Calculated properties

crystal & symmetry & theory & result \\
\hline
EuGeSbO6 & P312 & r2SCAN meta-GGA & unit cell volume (9 atoms) 113.0 Å³ \\
CdTe2 & Pnnm & r2SCAN meta-GGA & unit cell volume (6 atoms) 194.5 Å³ \\
MgSc2In3 & P2/m & PET-OMAD-S (machine-learned potential) & unit cell volume (6 atoms) 129.8 Å³; volume per atom 21.64 Å³ \\
BiZr8Te15 & Cm & r2SCAN meta-GGA & unit cell volume (Z = 4) 3090 Å³; volume per atom 32.19 Å³ \\
TiIrRh2 & P4/mmm & PET-MAD-S 1.6 (machine-learned potential) & conventional cell volume (Z = 1) 56.35 Å³ \\
Sc4PAs3 & Cmmm & DFT (PBEsol) & volume of the conventional unit cell 309.6 Å³; number of formula units Z 2 \\
Ba2N & R-3m & HSE06+D3(BJ) & unit cell volume (hexagonal axes) 296.6 Å³; number of atoms in the cell 9 \\
strontiofluorite (SrF2) & - & r2SCAN meta-GGA & cell volume 194.2 Å³; number of formula units Z 4; volume per atom 16.18 Å³ \\
TcMnGa2 & Fm-3m & DFT (PBE) & volume of the conventional unit cell (16 atoms) 225.0 Å³; volume per atom 14.06 Å³ \\
Mn2RhAg & P4/mmm & r2SCAN meta-GGA & conventional cell volume (4 atoms) 60.40 Å³; volume per atom 15.10 Å³ \\
InAl2AsBi2 & Cm & DFT (PBE) & volume of the conventional unit cell (Z = 2) 379.7 Å³; volume per atom 31.64 Å³ \\
hcp Ru & P63/mmc & DFT (PBEsol) & cell volume V (2 atoms) 26.59 Å³; volume per atom 13.30 Å³ \\